compound; space group; case; theory; remark; net spin moment [μB/atom]
CaLa2Fe3Ru3Ge6; I-4m2; -; r2SCAN; -; 0.00
CrSnO2; P6_3/mmc, #194; -0.75% biaxial strain in the (11-20) plane; PBEsol; -; 0.73
TiVMo2O6; R3, #146; -; LDA; doubtful; 0.10
PdNi4; -; (110) film, about 8 Å thick ({210} on the underlying cubic axes), with Fe for the outermost Ni; r2SCAN; -; 1.17
GaAl3Sb4; P-43m, #215; -; r2SCAN; -; 0.00
Lu2TeS2; Immm, #71; -; HSE06+D3; -; 0.00
Zr4Ir4FeCoNi2Al4; I-42m, #121; +3% biaxial strain in the (001) plane; PBEsol; -; 0.09
Pd2AuBr6; C2/m, #12; -; r2SCAN+rVV10; -; 0.00
pyrochlore Am2Hf2O7; -; -; r2SCAN; -; 1.09
Mn2TiO6; P1; -; r2SCAN; -; 0.00
LiBO2; I-42d; -; HSE06; -; 0.00
nickel cobalt sulfide; P4_122, #91; -; r2SCAN; -; 0.24
CsTmS2; R-3m, #166; +2% biaxial strain in the (0001) plane; r2SCAN; -; 0.50
Ti7Sn3O20; Cmmm, #65; -; r2SCAN; -; 0.00
BaFeF6; R-3m, #166; -; r2SCAN+U; -; 0.50
Hf4Ru3Rh; Im-3m; -; r2SCAN; -; 0.00
Fr2RbVF6; R-3m; -; r2SCAN+U; -; 0.20
Ca2LaMg2In2; R-3m, #166; -; r2SCAN; -; 0.11
Pd2In; Pnma; -; r2SCAN; -; 0.00
Y2Zn2O5; Pbcn, #60; -; r2SCAN; -; 0.00
Fe4Co3; I4/mmm, #139; -; r2SCAN; -; 2.44
Ca3PdN; Pmma, #51; -; r2SCAN; -; 0.09
Co7ZnN2; Fm-3m, #225; -; r2SCAN; -; 1.07
Ni2TeS2; Pbcn; -; r2SCAN+rVV10; the magnetic order is undecided; 0.00